When hexagonal Ca₃Mg₃Zn₂ (#189) is calculated with PET-OMAD-S (machine-learned potential), the unit cell volume (8 atoms) is 208.2 Å³ and the volume per atom is 26.02 Å³.
When cubic Y₄PdAg₃ (#229) is calculated with r2SCAN meta-GGA, the unit cell volume is 371.2 Å³, the number of formula units Z is 2 and the volume per atom is 23.20 Å³.
When tetragonal Ti₆MnCo (#139) is calculated with r2SCAN meta-GGA, the unit cell volume is 240.4 Å³ and the number of atoms in the cell is 16.
When tetragonal URh₂Ge₂ (#129) is calculated with PET-OMat-S (machine-learned potential) (remark: not the ground state), the unit cell volume is 178.0 Å³ and the number of formula units Z is 2.
When cubic Ta₃Sn (#223) is calculated with DFT (PBEsol), the unit cell volume (8 atoms) is 145.8 Å³.
We ran MS1 on NbRuSi (P-6m2) and found that its unit cell volume (Z = 1) is 44.04 Å³ and its volume per atom is 14.68 Å³.
We ran SCAN on fluorite TiO₂ (#225) and found that its unit cell volume is 110.2 Å³ and its number of atoms in the cell is 12.
We ran HSE06 hybrid DFT on KSnSbAs2 (R3m) and found that its unit cell volume (hexagonal axes, 15 atoms) is 434.2 Å³.